First-principles data

[GGA-PBEsol] LaThRu6B4 in P6/mmm, #191: unit cell volume (Z = 1) = 159.1 Å³, volume per atom = 13.26 Å³
[r²SCAN] Sc2Ti2O7 in C2/m: unit cell volume (22 atoms) = 287.5 Å³
[GGA-PBE] MgGa5P4 in R3m: unit cell volume (hexagonal axes, Z = 3) = 680.1 Å³, volume per atom = 22.67 Å³
[r²SCAN] Sr3WO5Cl2 in Cmcm, #63: unit cell volume (Z = 4) = 814.0 Å³